formula, symmetry, theory, remark, result
tetragonal Ti3Se, "I-4, tetragonal", DFT-r2SCAN, -, average atomic basin volume of titanium from Bader analysis 14.2 Å^3; average atomic basin volume of selenium from Bader analysis 22.4 Å^3
monoclinic Mg(NO3)2·2H2O, "P2_1/c, monoclinic", r²SCAN+rVV10, -, specific isochoric heat capacity cv at T = 298 K 1.13 J/g·K
tetragonal HfCuSiAs, "P4/nmm, tetragonal", DFT-r2SCAN, -, ωp (E ∥ a) 4.1 eV; plasma energy along the c axis 2.0 eV
tetragonal KTiO2, "I-42d, tetragonal", r²SCAN+U, -, magnetic moment per atom 0.00 μ_B/atom
tetragonal Rb2NiRhF6, "I4/mmm, tetragonal", r²SCAN+U, -, Ni–F nearest-neighbor distance 2.00 Å; Rh–F nearest-neighbor distance 2.02 Å; Rb–F nearest-neighbor distance 2.93 Å
orthorhombic TaWMo, "Fmm2, orthorhombic", DFT-r2SCAN, -, Ta 5d contribution to N(EF) in states per eV per Ta atom 0.40; W 5d contribution to N(EF) in states per eV per W atom 0.33; Mo 4d contribution to N(EF) in states per eV per Mo atom 0.36
tetragonal YZrIn6, "P4/mmm, tetragonal", DFT-r2SCAN, -, Y 4d orbital occupancy per atom 2.4; centroid of the occupied Y 4d PDOS (EF = 0) -2.42 eV; Zr 4d orbital occupancy per atom 3.2; centroid of the occupied Zr 4d PDOS (EF = 0) -2.14 eV; In 5s orbital occupancy per atom 1.1; centroid of the occupied In 5s PDOS (EF = 0) -5.80 eV
trigonal Nb2ZrS4Te2, "P-3m1, trigonal", DFT-HSE06, doubtful: it includes the strain energy of another functional's geometry, formation enthalpy -1.08 eV atom⁻¹